Ti6AlSi (P-6m2) | r²SCAN | average volume per atom 16 Å³ per atom
hcp cesium | r²SCAN | D_calc 1.77 g cm⁻³; vs lab value: Cs (Im-3m): density = 1.87 g/cm³ (given as relative density)
NpO₂(IO₃) (Pna2₁) | r²SCAN | Np magnetic moment 1.58 μB
zinc oxide, diffusion of Zn-site Ga via Zn vacancies, wurtzite, singly negative | RPA+ on HSE06's orbitals (remark: this method missed its lab check) | activation energy for migration in the (0 0 1) plane 1.55 eV
Ca3Ga2Ge3 (Cmcm) | r²SCAN | V_zz(Ga) 2.43 ×10²¹ V/m² | EFG asymmetry parameter η at the Ga site 0.92 | absolute value of eQV_zz/h at the gallium nucleus 10.1 MHz | highest zero-field quadrupole resonance frequency of the Ga nuclei 5.69 MHz
UCoSiC (P4/nmm) | r²SCAN | worst-axis ρ_0λ 428 ×10⁻¹⁶ Ω m²
Cu2MnSnSeS3 (Cm) | r²SCAN shifted to the HSE06 gap | theoretical absorption onset relative to the band gap 0.04 eV | photon energy hν at the 10 per micron onset of direct absorption 2.17 eV | 589 nm absorption coefficient due to k-conserving transitions 8.6 per μm | ideal solar conversion efficiency of a 0.5 micron thick PV cell without phonon-assisted absorption 32.0 %
Si(BO3)F (R3) | r²SCAN | enthalpy of formation -2.9 eV/atom